Calculated properties

r2SCAN gives AuY₄Zn₃ (#123) an Y-4d N(EF) per eV per Y atom of 1.13, an Au-5d N(EF) per eV per Au atom of 0.063 and a Zn-3d N(EF) per eV per Zn atom of 0.020.

r2SCAN gives Au₃CuLa₄ (#25) an unscreened plasma frequency of 3.67 eV, a root-mean-square Fermi velocity of 4.76 ×10⁵ m/s, a bulk resistivity × electron mean free path of 18.2 ×10⁻¹⁶ Ω m², a minimum plasma frequency of 3.35 eV, a largest intraband plasma frequency of 3.94 eV and a product of resistivity and electron mean free path along the most favourable axis of 15.7 ×10⁻¹⁶ Ω m².

HSE06 gives Co₂LaO₆Y (#26) a calculated direct band gap of 2.99 eV and a calculated band gap with SOC of 2.99 eV.

HSE06 predicts that AgBa₂O₄Sc (#123) has a calculated direct band gap of 3.31 eV and a calculated band gap with SOC of 3.12 eV.

r2SCAN predicts that La₂RhSr (#194) has a wavelength of the reflectance dip of 490 nm and a reflectance at the local minimum of the reflection spectrum of 41 %.

rev-vdW-DF2 gives MoS₈Ta₂Zr (#8) an average volume per atom of 19.7 Å3/atom.

r2SCAN predicts that Nb₈TaZr₃ (#160) has an average volume per atom of 19.7 Å3/atom.

r2SCAN gives Cu₅Pd₅Sr₂ (#47) a density of states at the Fermi energy of 0.24 per eV per atom.

HSE06 gives B₂F₁₀HY (#11) a calculated direct band gap of 10.27 eV and a calculated band gap with SOC of 10.25 eV.

HSE06 predicts that CeOPTc (#129) has a magnitude of the largest Ce magnetic moment within atomic spheres of 0.84 μB and a magnitude of the largest Tc magnetic moment within atomic spheres of 0.53 μB.

r2SCAN+rVV10 with HSE06 band edges gives a vacant La site in Bi₃LaSe₆ (#11) (optimal growth conditions for forming the defect) an energy of formation for net charge +1 with the electron chemical potential at the VBM of 2.19 eV, an energy of formation for net charge -1 with the electron chemical potential at the VBM of 2.68 eV and an energy of formation for net charge -3 with the electron chemical potential at the VBM of 3.59 eV.

r2SCAN gives AlCu₇ (#225) a superconducting transition temperature for μ* = 0.10 of 0.00 K and a superconducting transition temperature for μ* = 0.16 of 0.00 K.